Computed values

Q: What does r2SCAN give for ThRh2Si2 (I4/mmm)?
A: The unit cell volume (Z = 2) is 170.5 Å³ and the volume per atom is 17.05 Å³.